Q: What does r2SCAN meta-GGA give for the (01-18) surface of Ho4S3 (R-3m)?
A: The surface energy is 0.79 J/m².

Q: What does r²SCAN+rVV10 give for Ge substituting for Sb in Sr4SbP2 (I-42d) (1 in 4)?
A: The density of states within about 0.4 eV of the Fermi level is 0.687 states/eV per atom.